Computed values

Crystal; Space group; System; Functional; Remark; Result
ordered AlSb₀.₅As₀.₅; P-4m2, tetragonal; Al vacancy (V_Al) diffusion, ion charge: 3, path: the easiest; r2SCAN+rVV10 on a learned potential's paths; -; migration energy barrier 1.28 eV
aluminum nitride; -; Mn interstitial migration, charge state +2, unpaired electrons: 5; r2SCAN; this method missed its lab check; (0 0 1) in-plane migration barrier 1.24 eV
3C-silicon carbide; -; diffusion of the O_C-V_C complex, charge state +2; r2SCAN; this method missed its lab check; migration energy for three-dimensional diffusion 5.03 eV
α-quartz silica; P3₂21, trigonal; K interstitial migration, charge state +1; r2SCAN; -; "migration energy barrier along the [0 0 1] direction 0.20 eV; upper limit of the migration energy for three-dimensional diffusion 1.28 eV"
LaAlO3; R-3c; Si migration by the interstitial mechanism, rhombohedral, charge +4; HSE06; r2SCAN's barrier changed by +0.31 eV from the smaller supercell to the larger, so it may not be converged in the cell's size; migration barrier in all three dimensions 0.98 eV
zinc-blende boron nitride; -; O interstitial migration, charge state 0; RPA+ on HSE06's orbitals; this method missed its lab check; migration energy for three-dimensional diffusion 2.28 eV
SrTiO3; -; Al migration by the interstitial mechanism, tetragonal, charge +3; HSE06; this method missed its lab check; migration energy for three-dimensional diffusion 0.41 eV
ZrSiO4; I41/amd; C migration by the interstitial mechanism, zircon-type, charge +4; HSE06; -; migration energy barrier along the [0 0 1] direction 2.08 eV
ZnTe; -; O migration by the interstitial mechanism, zinc-blende, charge -2; RPA+ on HSE06's orbitals; this method missed its lab check; migration energy for three-dimensional diffusion 1.91 eV
HfZrO4; -; Ag migration by the interstitial mechanism, ordered ferroelectric, charge +2, unpaired electrons: 1; HSE06; "r2SCAN's value in the smaller cell, where this and the later corrections are taken, differs from the larger cell's by 0.26 eV; this method missed its lab check"; diffusion barrier along [1 0 0] 1.47 eV
hexagonal lanthanum oxide; -; diffusion of the Be_La-V_La complex, charge state -4; RPA+ on HSE06's orbitals; "The guest and the vacancy have formal charges of one sign, so they may repel, and be kept together only by the definition; In earlier runs, with structures that HSE06 relaxed itself, its barrier was 0.81 eV, so r2SCAN's may not suit this or the later methods; this method missed its lab check"; (0 0 1) in-plane migration barrier 1.09 eV
bixbyite scandium oxide; Ia-3, cubic; Ga interstitial migration, charge state +1; r2SCAN; -; migration barrier in all three dimensions 1.10 eV